formula, space group, theory, remark, result
C20H22N2O10, P-1, r2SCAN+rVV10, -, cell volume 460.1 Å³; number of atoms in the cell 54
Nb4Mo3Cr, P4/mmm, DFT-PBEsol, -, cell volume V 126.8 Å³; number of atoms in the cell 8
cubic perovskite CaSnO3, Pm-3m, PW91, -, cell volume V (5 atoms) 66.91 Å³
CsPuS2, R-3m, r2SCAN+rVV10, -, unit cell volume (hexagonal axes) 362.4 Å³; number of atoms in the cell 12
magnesium polonide, F-43m, DFT-HSE06, -, volume of the unit cell 294.5 Å³; number of atoms in the cell 8; volume per atom 36.81 Å³
Zn2SSe, P3m1, PET-OMat-S (machine-learned potential), -, unit cell volume (12 atoms) 262.8 Å³
CrBrI2, Ama2, r2SCAN+rVV10, not the ground state, volume of the conventional unit cell 531.2 Å³; number of atoms in the cell 16
CoNiSe2, P-3m1, DFT-PBEsol, -, volume of the conventional unit cell (Z = 1) 57.51 Å³
CdIn2HfO6, P-6m2, DFT-r2SCAN, -, cell volume 138.5 Å³; number of atoms in the cell 10
Nb2MoO8, Cmm2, DFT-PBEsol, -, unit cell volume 304.9 Å³; number of formula units Z 2
AlNO4, P21, MACE-MPA-0 (machine-learned potential), -, unit-cell volume (12 atoms) 140.1 Å³
C15 CsBi2, -, WC, -, volume of the conventional unit cell 896.8 Å³; number of atoms in the cell 24
PtFe, R-3m, DFT-PBE, -, unit cell volume (hexagonal axes) 84.77 Å³; number of atoms in the cell 6; volume per atom 14.13 Å³
Sc4Mg3In2, P-3m1, DFT-r2SCAN, -, unit cell volume (Z = 1) 206.2 Å³; volume per atom 22.91 Å³
EuMnO2, R-3m, DFT-PBE, not the ground state, "unit cell volume (hexagonal axes, Z = 3) 162.8 Å³"
Ga4GeAs2Te, I-42m, HSE06+D3, -, volume of the unit cell (16 atoms) 380.2 Å³
Ni5BiAs, Fd-3m, DFT-PBE, -, volume of the conventional unit cell 1558 Å³; number of formula units Z 16
Hf3SnGe2Si2O16, C2, SevenNet-l3i5 (machine-learned potential), -, volume of the unit cell 493.7 Å³; number of formula units Z 2; volume per atom 10.29 Å³
epsilon-NiIn, -, DFT-r2SCAN, -, unit cell volume (Z = 3) 102.1 Å³
Y4Au3In, P4/mmm, DFT-r2SCAN, -, volume of the unit cell (Z = 1) 191.8 Å³
SrPd4Si, Pmma, DFT-r2SCAN, -, volume of the conventional unit cell (Z = 2) 216.1 Å³; volume per atom 18.01 Å³
Nb2TiC3, P-3m1, DFT-r2SCAN, -, unit-cell volume (6 atoms) 65.37 Å³; volume per atom 10.90 Å³
Rb3TlSi2Se6, P1, DFT-PBEsol, -, cell volume V 382.5 Å³; number of atoms in the cell 12
NbPt4Se10, C2/m, rev-vdW-DF2, -, conventional cell volume 646.5 Å³; number of atoms in the cell 30
silicon dioxide, C2/m, r2SCAN+rVV10, -, cell volume V 1862 Å³; number of formula units Z 32
Hf2ZnN, R-3m, DFT-r2SCAN, -, volume of the conventional unit cell (hexagonal axes) 184.5 Å³; number of formula units Z 3
Nb2CrB2, P4/mbm, DFT-PBE, -, unit cell volume 115.7 Å³; number of atoms in the cell 10
NiFe, R-3m, MEAM (force field), -, cell volume (hexagonal axes) 68.78 Å³; number of atoms in the cell 6; volume per atom 11.46 Å³
NaMgHg2, P4/mmm, DFT-r2SCAN, -, unit-cell volume (4 atoms) 90.36 Å³
GaBAsSb, R3m, rev-vdW-DF2, -, "volume of the unit cell (hexagonal axes, 12 atoms) 244.0 Å³"
BaMgPt2Si, I-4m2, PET-MAD-S 1.6 (machine-learned potential), -, unit cell volume (Z = 2) 210.3 Å³
In3GaSb4, Fmm2, DFT-PBEsol, -, volume of the unit cell 1058 Å³; number of formula units Z 4; volume per atom 33.05 Å³